| formula | symmetry | functional | result |
|---|---|---|---|
| Cr(BF₄)₂ | C2/c, no. 15 | r²SCAN+U | hole mass 13° off [10−1] 8.9 m0; hole mass 12° off [101] 25 m0; hole effective mass along [010] 37 m0 |
| AgCuFeO₄ | C2/m, no. 12 | r²SCAN+U | hole mass 15° off [10−1] 0.53 m0; hole mass 27° off [101] 2.3 m0; hole effective mass along [010] 3.7 m0 |